Calculated properties

When Pb$_{2}$K$_{2}$S$_{3}$ (space group C2/m) is calculated with r2SCAN meta-GGA, the average distance from K to its 4 nearest neighbors is 3.088 angstrom.